## amorphous Co73B27
r²SCAN results
remark: a learned potential made the glass
density: 8.17 g/cm³

## Y4GaI5 [C2/m]
r2SCAN+rVV10 results
mean Bader charge (Y): 1.62 e
mean Bader charge (Ga): -2.49 e
mean Bader charge (I): -0.80 e

## C₁₈H₆Ca₃O₁₂ [No. 148], (101̄4) facet, outermost layer O (out of CaO), subsurface HCO (out of H₂C₄O), half a plane of C₄O₂, HC₃ (out of H₂C₄O), Ca (out of CaO) and 2 C
r2SCAN+rVV10 results
surface energy: 0.6 J/m²

## HfTi2NiIr2Al3 [Amm2]
r²SCAN results
electrons per atom (filled shells, Hf 5d): 3.1
band centre from the Fermi level (filled shells, Hf 5d): -3.03 eV
electrons per atom (filled shells, Ti 3d): 2.8
band centre from the Fermi level (filled shells, Ti 3d): -2.25 eV
electrons per atom (filled shells, Ni 3d): 8.9
band centre from the Fermi level (filled shells, Ni 3d): -2.36 eV